First-principles data

1. Y<sub>2</sub>FeIr<sub>2</sub> intermetallic [Immm]: r2SCAN meta-GGA average QTAIM charge of Y 1.69 e, average QTAIM charge of Fe 0.17 e, average QTAIM charge of Ir -1.77 e